tetragonal InCu₄Y₂Ge₃ in #115 by r²SCAN => energy above the ground-state hull 41 meV atom⁻¹, cohesive energy (E_coh) 4.27 eV/atom, Fermi-level density of states 0.29 per eV per atom, band value of the electronic specific heat coefficient 6.8 mJ/(mol K²), density 7.28 g cm⁻³